Holes in Cu2In2SeS3 [C2] was studied in HSE06 + spin-orbit coupling, where its Seebeck coefficient at 300 K (doping 1e+18 per cm³) equals 577 μV/K, its Seebeck coefficient at 300 K (doping 1e+19 per cm³) equals 381 μV/K, its Seebeck coefficient at 300 K (doping 1e+20 per cm³) equals 198 μV/K and its Seebeck coefficient at 300 K (doping 1e+21 per cm³) equals 67 μV/K.

Within r²SCAN, the hafnium cobalt germanide HfCoGe [Pnma] is found to have a states at Fermi level with spin-orbit coupling of 0.42 per eV per atom.

CrTeS [P3m1] (T = 600 K) was studied in r2SCAN+rVV10 (remark: metallic, and in good metals electrons carry most of the heat; the lattice part leaves out scattering by electrons, so may be too high), where its lattice thermal conductivity within one 100 nm grain (a) equals 2.6 W/(m K), its lattice thermal conductivity within one 100 nm grain (b) equals 2.6 W/(m K) and its lattice thermal conductivity within one 100 nm grain (c) equals 0.41 W/(m K).

Within r²SCAN, caesium tetraphenylborate (C₂₄H₂₀BCs) [I4̄2m] is found to have a refractive indices for light polarised (across c) of 1.645 and a refractive indices for light polarised (along c) of 1.628.

Within r²SCAN, the molybdenum titanium carbide Mo₂TiC₃ [I4/mmm] is found to have a computed band gap of 0.0 eV.

Within r2SCAN+U, the radium manganese oxide RaMn₂O₄ [P2₁/m] is found to have an energy above hull of 22 meV/atom, a density of 6.53 g/cm³ and a formation energy with spin-orbit coupling of -2.318 eV/atom.

aluminium arsenide (AlAs) [I4/mmm] was studied in PET-MAD-S 1.6 (machine-learned potential), where its formation energy equals -0.3 eV per atom. When AlAs (F-43m) is measured, the formation enthalpy is -29 kcal/mol.

Within r2SCAN+rVV10, Zr₃Br₄Cl₂ [P3m1] is found to have a volume of 24 Å³ per atom.

the tantalum rhodium silicide Ta₄RhSi [P4/mcc] was studied in r²SCAN, where its plasma frequency equals 2.47 eV, its rms Fermi velocity equals 1.93 ×10⁵ m/s, its resistivity times mean free path equals 17.8 ×10⁻¹⁶ Ω m², its lowest plasma frequency equals 2.27 eV, its highest plasma frequency equals 2.84 eV and its resistivity times mean free path along best axis equals 15.6 ×10⁻¹⁶ Ω m².

A neutral Te vacancy in Rb2TeN2 [C2/c] (30-atom cell, from the pure elements) was studied in r2SCAN+rVV10 (remark: doubtful: it includes the strain energy of another functional's geometry), where its formation energy equals 3.7 eV.

Within r²SCAN, the barium calcium iridium oxide Ba₃CaIrO₆ [R3̄c] is found to have an effective density of valence states at 300 K of 2.2e+20 per cm³, a distance to the next valence band of its spin of 0.02 eV and a distance to the valence top of the other spin of 0.15 eV.

Ga₃NP₂ [Imm2] ((001) biaxial strain, ε = +0.8%) was studied in GGA-PBEsol, where its energy relative to the unstrained cell equals 1.010 meV/atom and its mean in-plane stress, positive in tension equals 1.233 GPa.

Within r2SCAN+rVV10 shifted to the HSE06 gap, the thallium yttrium chloride Tl₄YCl₇ [C2/m] is found to have a refractive index at 589 nm (at 23° from c) of 2.01, a refractive index at 589 nm (along b) of 2.05 and a refractive index at 589 nm (at 38° from a) of 2.10.

C₄H₆CuO₆ [P2₁/c] was studied in r2SCAN+rVV10, where its energy above hull equals 156 meV/atom, its cohesive energy equals 4.66 eV/atom and its density equals 2.34 g/cm³.

Within r²SCAN, SmBi₂O₄I [P4/mmm] (T = 600 K) is found to have a median free path (heat carriers) of 7.2 nm, a median speed (heat carriers) of 2.0 km/s and a median lifetime (heat carriers) of 4.4 ps.

Within HSE06, lithium lanthanum double tungstate (LiLaW₂O₈) [P1̄] is found to have a computed least direct gap of 5.14 eV, a computed band gap with spin-orbit coupling of 5.03 eV and a computed least direct gap with spin-orbit coupling of 5.11 eV.

Ge3N4 [P31c] (at 300 K) was studied in r²SCAN, where its frequency below which heat is carried in 100 nm grains (50%) equals 121 cm-1 and its frequency below which heat is carried in 100 nm grains (90%) equals 292 cm-1.

the strontium calcium zirconium nitride Sr₂CaZr₃N₆ [C2/m] was studied in vdW-DF2, where its volume equals 15 Å³ per atom.

A Sb atom occupying a Ge lattice site in Cu₂CdGeSe₂S₂ [C2] was studied in r2SCAN with HSE06 band edges, where its unpaired electrons (charge +1) equals 0.00, its unpaired electrons (charge 0) equals 1 and its unpaired electrons (charge -1) equals 0.00.

intermetallic MgIrSn [Pnma] was studied in r²SCAN, where its elastic constant (C44) equals 40.2 GPa, its elastic constant (C55) equals 61.0 GPa and its elastic constant (C66) equals 38.7 GPa.

Within r²SCAN, Zn₃In₃As₂PTe₃ [Cm] is found to have a formation energy of -0.5 eV per atom.

amorphous 66.7Ta₂O₅–33.3PbO (mol%) was studied in r2SCAN+rVV10 (remark: a learned potential made the glass), where its density equals 7.76 g/cm³.

Zn2Sn2AsP3 [C2] was studied in r²SCAN, where its rms displacement along one axis at 298 K (Zn) equals 0.103 Å, its rms displacement along one axis at 298 K (Sn) equals 0.090 Å, its rms displacement along one axis at 298 K (As) equals 0.090 Å and its rms displacement along one axis at 298 K (P) equals 0.089 Å.

Within GGA-PBEsol, intermetallic La₃MgBi₅ [P6₃/mcm] is found to have a formation energy of -0.8 eV per atom.

Within r2SCAN-L, lacunar spinel GaMo₄S₈ [F4̄3m] is found to have a magnetic moment of 0.1 μB per atom.

Within r²SCAN, intermetallic PdAu₃Zn₄ [Pmma] is found to have a reflectance (450 nm) of 50 %, a reflectance (550 nm) of 70 %, a reflectance (633 nm) of 89 % and a reflectance (650 nm) of 90 %.

Mn₄(PO₄)₃ [Cc] was studied in r2SCAN+U, where its nearest neighbours (P–O) equals 1.50 Å and its nearest neighbours (Mn–O) equals 1.87 Å.

Within r²SCAN, PdNiGe₂Si₂ [R3̄m] is found to have a density of states within about 0.2 eV of the Fermi level of 0.332 states/eV per atom.

Within r2SCANh, 1:2 ordered perovskite barium magnesium tantalum oxide is found to have a lattice constant a of 5.770 Å and a lattice constant c of 7.089 Å. As measured, it has a = 5.774, c = 7.095 Å (hexagonal perovskite, ceramic, 298 K).

Within EAM (force field), intermetallic TaMo₃ [Fm3̄m] is found to have a volume of 16 Å³ per atom.

An Al atom occupying a Ge lattice site in magnesium germanium nitride (MgGeN₂) [Cm] (site at 0.75 0 0.27, multiplicity 2, Wyckoff letter a) was studied in HSE06 (remark: further charges may be stable), where its transition level above valence band (0/-1) equals 0.39 eV and its transition level below conduction band (0/-1) equals 2.36 eV.

zinc aluminum telluride (ZnAl₂Te₄) [Fd3̄m] was studied in r2SCAN+rVV10, where its energy above hull equals 72 meV/atom, its cohesive energy equals 3.22 eV/atom, its density equals 5.50 g/cm³ and its formation energy with spin-orbit coupling equals -0.472 eV/atom. In the lab, ZnAl2Te4 (defect chalcopyrite, I-4) shows a density of 4.95 g/cm³ (structure uncertain).